DFT results

crystal; symmetry; method; total spin moment [μB/formula unit]
Cu3(PO4)2; P21/c; r2SCAN meta-GGA; 0.00